Calculated properties

MnP4 (Cc) was studied in r²SCAN, where its mh* (Fröhlich model) equals 1.5 m_0 and its me* (Fröhlich model) equals 2.5 m_0.
MnTi2O5 (No. 63) (at 300 K) was studied in r2SCAN+U, where its lattice thermal conductivity κL equals 6.5 W/m-K, its lattice thermal conductivity without isotope scattering equals 6.5 W/m-K, its lattice thermal conductivity of a polycrystal with 100 nm grains equals 4.6 W/m-K, its lattice thermal diffusivity αL equals 2.5 mm²/s, its isochoric heat capacity Cv equals 2.65 MJ/(m³ K) and its heat-capacity-weighted anharmonic linewidth (% of frequency) equals 3.5.
The point defect Mg_La in La2(SeO3)3 (No. 62) was studied in r2SCAN with HSE06 band edges (remark: further charges may be stable), where its no. of unpaired e⁻ (charge +1) equals 0.00, its no. of unpaired e⁻ (charge 0) equals 1 and its no. of unpaired e⁻ (charge -1) equals 0.00.
Within r²SCAN, Y3MgO (No. 221) is found to have an average Y Bader charge of 0.82 e, an average Mg Bader charge of -0.85 e and an average O Bader charge of -1.61 e.
NaInGeTe4 (No. 82) was studied in r2SCAN+rVV10, where its mean atomic volume equals 34.8 Å³/atom.
Within r2SCAN+rVV10, Pnma Cr3C(010) on P-3m1 Ba5Nb4O15(0001) is found to have a minimum atom–atom distance between film and substrate of 1.84 Å and an interface dipole barrier of 2.49 eV.
Te on Sb's site in ZnSb2O4 (P42/mbc) was studied in HSE (remark: further charges may be stable), where its (+1/-1) level relative to the valence band maximum equals 2.81 eV, its (+1/-1) level's depth below the conduction band minimum equals 0.82 eV, its (-1/-3) level relative to the valence band maximum equals 3.15 eV and its (-1/-3) level's depth below the conduction band minimum equals 0.48 eV.
SrYSi2 (No. 38) was studied in r²SCAN, where its D(E) averaged from about 0.4 eV below to about 0.4 eV above EF equals 0.546 states/eV per atom and its alloy formation enthalpy from the Cmcm parent compounds YSi and SrSi equals 107.6 meV per atom.
Electron carriers in Ba2ZnSbP (No. 11) was studied in r2SCAN + spin-orbit coupling (remark: The undoped crystal's own electrons and holes change the coefficient by 10 μV/K or more up to 10¹⁸ per cm³ at 600 K and up to 10¹⁹ at 900 K, and the second set's often at heavier doping and lower temperature too. Those values, of which some even have their sign reversed, hang on the gap, and on giving electrons and holes the same relaxation time. r2SCAN usually makes a gap too narrow. HSE06 gives these bands a gap of 0.92 eV), where its Seebeck coefficient at 900 K and a carrier concentration of 1e+18 cm⁻³ equals 37 μV/K, its Seebeck coefficient at 900 K and a carrier concentration of 1e+19 cm⁻³ equals -393 μV/K, its Seebeck coefficient at 900 K and a carrier concentration of 1e+20 cm⁻³ equals -311 μV/K and its Seebeck coefficient at 900 K and a carrier concentration of 1e+21 cm⁻³ equals -126 μV/K.
Within r2SCAN+rVV10, Rb4NpPu3Te8 (No. 166) is found to have a basal-plane hole effective mass of 0.80 m_0 and a hole effective mass along [001] of 17 m_0.
Within r²SCAN, CrFeIr6 (P-6m2) is found to have a Cr 3d PDOS at EF (states/eV/Cr atom) of 0.92, a Fe 3d PDOS at EF (states/eV/Fe atom) of 0.56 and an Ir 5d PDOS at EF (states/eV/Ir atom) of 0.74.
Within r2SCAN+U, CuFeAlO4 (No. 91) is found to have a number of 2p electrons per oxygen atom in filled states of 5.2 and a VBM-referenced center of mass of the occupied O 2p partial DOS of -3.40 eV.
Within r2SCAN with HSE06 band edges, the point defect Ti_Nb in ferroelectric LiNbO3 (No. 161) (remark: further charges may be stable) is found to have a no. of unpaired e⁻ (charge +3) of 0.00, a no. of unpaired e⁻ (charge +2) of 1 and a no. of unpaired e⁻ (charge -1) of 0.00.
FeCr2Se4 (No. 12) was studied in HSEsol, where its maximum site-projected spin moment equals 3.561 μ_B. As measured, FeCr2Se4 (C2/m) has an ordered moment of 3.4 μB (monoclinic, for Fe, neutron diffraction).
SrGeP2 (I-42d) was studied in HSE, where its formation enthalpy equals -0.62 eV/atom.
Within r2SCAN+rVV10 with HSE06 band edges, the point defect V_S in Ag2CdSnSeS3 (No. 8) (site 4b at 0.37 0.26 0.24, in the growth that favours it most) (remark: further charges may be stable) is found to have an energy of formation for net charge +2 with the electron chemical potential at the VBM of 1.19 eV, an energy of formation for net charge +1 with the electron chemical potential at the VBM of 1.81 eV and an energy of formation for net charge 0 with the electron chemical potential at the VBM of 1.62 eV.